Simulation summary

When Cs2ZrBr3Cl3 (P1) is calculated with r2SCAN meta-GGA, the maximum zone-centre phonon frequency ω$_{max}$ of the modelled cell is 297.6 cm⁻¹ and the ΔE$_{mix}$ vs. P$\bar{3}$m1 Cs$_2$ZrCl$_6$ and P$\bar{3}$m1 Cs$_2$ZrBr$_6$ is 4.182 meV atom⁻¹.